Simulation summary

We ran AM05 on WSiC2 in P63mc and found that its volume of the conventional unit cell is 92.64 Å³ and its number of formula units Z is 2.

We ran rev-vdW-DF2 on Al3BN4 in P-43m and found that its volume of the conventional unit cell is 74.87 Å³ and its number of formula units Z is 1.